Simulation summary

crystal; space group; theory; cell volume V [Å³]; number of formula units Z
magnesium mercury sulfide MgHgS2; P-4m2; PET-MAD-S 1.6 (machine-learned potential); 97.34; 1